Calculated properties

[r2SCAN] SrCuIn in C2/m: elastic constant (C44) = 24.9 GPa, elastic constant (C55) = 12.1 GPa, elastic constant (C66) = 30.9 GPa, elastic constant (C15) = 8.6 GPa, elastic constant (C25) = 10.4 GPa, elastic constant (C35) = -8.6 GPa
[r²SCAN+rVV10] RbGeI2Br in Cm: distance to the next valence band = 1.43 eV
[r²SCAN+rVV10] hexagonal Co2SbTe2 in P63/mmc, hexagonal: width of hyperbolic range = 0.00 eV, mean interband ε2 from 800 to 2500 nm = 33
[r²SCAN with HSE06 band edges] YPS4 in I41/acd, S vacancy, site 32g at 0.09 0.11 0.0, in the growth that favours it most (remark: further charges may be stable): formation energy with Fermi level in mid gap = 0.89 eV
[HSE06] monoclinic PIO4 in C2/c, monoclinic: calculated band gap = 4.03 eV
[r2SCAN] CuMnTiS4 in Imma: bulk modulus = 88 GPa
[r²SCAN+U] tetragonal Fe3Ba4O10 in I4/mmm, tetragonal: energy of formation = -2.28 eV per atom
[r2SCAN] strontium carbide-II in C2/c, monoclinic, neutral strontium vacancy, Sr-rich conditions: change of net moment = 0.0 μB